Simulation summary

Compound  Space group  System  Functional  Remark  Result
orthorhombic CaCo2SiSb  Fmm2  -  PBEsol  -  DOS within ~0.4 eV of EF 0.661 states/eV per atom; highest Gamma-point phonon wavenumber of the calculated cell 395.1 cm^-1
tetragonal Sr2NiO3Cl  P4/nmm  -  HSE06  -  DOS within ~0.4 eV of EF 0.130 states/eV per atom; spin polarization P close to the Fermi level 63.94 %; largest atomic spin magnetic moment 1.020 Bohr magnetons
Y3GeTe2  C2/m  I substituting for Te (site 1 of 3), 1 in 12  LDA  -  DOS within ~0.4 eV of EF 0.359 states/eV per atom
hexagonal Hf2ZrCr3N6  P-62m  -  LDA  doubtful: the average over energy may be far from the value at the Fermi level itself, and can even change the other way  DOS within ~0.4 eV of EF 0.600 states/eV per atom
Sc2SnAs  R-3m  Lu substituting for Sc, 1 in 14  HSE06  -  DOS within ~0.4 eV of EF 0.292 states/eV per atom
triclinic Si6CSn4Ge  P1  -  PBEsol  -  DOS within ~0.4 eV of EF 0.112 states/eV per atom
monoclinic TaW8Mo3  C2/m  neutral Ta_{Mo} (next to 2 Mo and 6 W), 36-atom cell  r²SCAN+SOC  -  DOS within ~0.4 eV of EF 0.409 states/eV per atom
tetragonal Ba2Nb5O9  P4/mmm  +2% biaxial strain in the (001) plane  rMS-RPBEl  -  DOS within ~0.4 eV of EF 0.196 states/eV per atom
trigonal NbW3S7Te  P3m1  N_{S} (site 4 of 7), 1 in 21  r²SCAN+D3(BJ)-ATM+SOC  -  DOS within ~0.4 eV of EF 0.312 states/eV per atom
Ca2O2Cl3  C2/m  -  HSE06  -  DOS within ~0.4 eV of EF 0.287 states/eV per atom
Pt2B  P63/mmc  Ag substituting for Pt, 1 in 16  r²SCAN+SOC  -  DOS within ~0.4 eV of EF 0.437 states/eV per atom
monoclinic Mg2RhAl2In  C2/m  -  rev-vdW-DF2  -  DOS within ~0.4 eV of EF 0.370 states/eV per atom
tetragonal Sr2Pt3AgSn4  P-4m2  Ni_{Pt} (4-fold site), 1 in 12  r²SCAN+rVV10  -  DOS within ~0.4 eV of EF 0.436 states/eV per atom
tetragonal La2Fe2GeSi  P4mm  Ga_{Si}, 1 in 4  HISS+SOC  doubtful: the cells may be in different spin or electronic states, so their differences needn't come from the stated change  DOS within ~0.4 eV of EF 0.576 states/eV per atom
Y3Pt2AuZn3  P31m  -  HISS  -  DOS within ~0.4 eV of EF 0.539 states/eV per atom
tetragonal triiron boride (Fe3B)  I-42m  -3.6% biaxial strain in the (100) plane, other dimensions held  MVS  -  DOS within ~0.4 eV of EF 0.523 states/eV per atom; spin polarization P close to the Fermi level -30.95 %; largest atomic spin magnetic moment 2.400 Bohr magnetons
hexagonal Sc8Se  P-62m  -  BEEF-vdW  -  DOS within ~0.4 eV of EF 1.210 states/eV per atom
tetragonal TiTaV2Ge2  P4mm  Pb_{Ta}, 1 in 4  r2SCAN  -  DOS within ~0.4 eV of EF 0.594 states/eV per atom
tetragonal IrMn  P4/mmm  +0.5% biaxial strain in the (001) plane  r2SCAN  -  DOS within ~0.4 eV of EF 1.107 states/eV per atom; largest atomic spin magnetic moment 3.489 Bohr magnetons; M_orb for the most magnetic atomic species 0.074 Bohr magnetons; strain-induced change in total energy 0.556 meV atom⁻¹; avg. in-plane stress (+ = tension) 1.156 GPa
Ni3Sn-type Ti3In  -  Ta_{Ti}, 1 in 18  r²SCAN+SOC  -  DOS within ~0.4 eV of EF 1.058 states/eV per atom
hexagonal Sc4GaN3  P6_3/mmc  S_{N} (site 1 of 2), 4.17% S  PBEsol  -  DOS within ~0.4 eV of EF 0.256 states/eV per atom
monoclinic Mo3Ge4Si2  C2/m  -  optB88-vdW  -  DOS within ~0.4 eV of EF 0.204 states/eV per atom
monoclinic Pd2AlSn  P2_1/c  -  vdW-DF3-opt1  -  DOS within ~0.4 eV of EF 0.291 states/eV per atom
tetragonal Ir2NiCuAl2  P4mm  -3.6% uniaxial strain along [110], other dimensions held  r2SCAN  -  DOS within ~0.4 eV of EF 0.482 states/eV per atom; axial stress under uniaxial loading (tensile positive) -16.05 GPa